When K3PdH3 (potassium palladium hydride) (space group P4_2/mnm, no. 136) is calculated with r2SCAN meta-GGA (remark: has imaginary modes), the minimum phonon frequency (negative if imaginary) is -131 cm⁻¹ and the max. phonon frequency is 1789 cm⁻¹.
When I41/a SrWO4(101) on P-3m1 SrZn2P2(0001) is calculated with r2SCAN+rVV10, the W_sep is 0.612 J/m^2, the d_min (film–substrate) is 2.08 angstrom and the interface dipole potential is -1.58 eV.
When the Hf-Ti-Pd compound HfTiPd (space group I4mm, no. 107) is calculated with r2SCAN meta-GGA, the energy width ΔE of the hyperbolic window is 0.00 eV and the average interband dielectric loss factor ε″ over the 800–2500 nm band is 34.
We ran optB88-vdW on the Li-Rh-Al-Ga compound Li4Rh2AlGa (space group P-4m2, no. 115) and found that its atomic volume is 13 Å³/atom.
When AlSiSe (space group R-3m) (on the lattice of AlSiS) is calculated with DFT-LDA, the calculated minimum direct band gap is 1.868 eV.
When Ru2WAl (space group Fm-3m) is calculated with r2SCAN meta-GGA, the magnitude of m_s(Ru) with SOC is 0.21 Bohr magnetons and the total spin magnetic moment with spin-orbit coupling is 0.45 μB per formula unit.
When a film with its surfaces parallel to the (110) planes of Cs2LiFeCl6 (cesium lithium iron chloride) (ca. 14 Å thick) is calculated with r2SCAN meta-GGA (remark: not the ground state), the EA is 5.7 eV.
When Mo4C3Si (space group Pmm2, no. 25) is calculated with PBEsol+DMFT, the largest persistent d-electron local moment in the paramagnet is 0.067 Bohr magnetons and the largest instantaneous d-shell moment m_inst is 1.720 Bohr magnetons.